DFT results

Compound, Symmetry, Theory, Result, observed
Bi6MnTe10, R-3m, r2SCAN+rVV10, magnetisation 0.10 T, -
Zr2MnRu, Fm-3m, r²SCAN, magnetisation 0.37 T; spin polarisation at Fermi level -38 %, -
Ce2NiF10·8H2O, P2_1/c, r2SCAN+U+rVV10, magnetisation 0.071 T, -
La8CoPd2, C2/m, r²SCAN, magnetisation 0.028 T; spin polarisation at Fermi level 13 %, -
CsZnPuSe3, Cmcm, r2SCAN+rVV10, magnetisation 0.32 T, -
AmScSb, P4/nmm, r2SCAN+rVV10, magnetisation 1.27 T; spin polarisation at Fermi level 68 %, -
Fe3Ge2, P-6m2, r²SCAN, magnetisation 1.19 T; spin polarisation at Fermi level -34 %, "Fe1.5Ge (alloy, Ni2In type, P63/mmc): saturation moment per atom = 0.84 μB"
PdPtF6, R-3, r²SCAN, magnetisation 0.22 T, "saturation moment per atom = 0.212 μB (LiSbF6 type, 4.2 K, magnetization vs 1/H)"
RbHgPdF6, C2, r²SCAN, magnetisation 0.067 T, -
EuPdAu4, R3m, r²SCAN, magnetisation 0.68 T; spin polarisation at Fermi level 59 %, -
LiSrMnBr6, P312, r2SCAN+U+rVV10, magnetisation 0.18 T; spin polarisation at Fermi level 100 %, -
Rh2Pt5, C2/m, r²SCAN, magnetisation 0.45 T; spin polarisation at Fermi level 4 %, -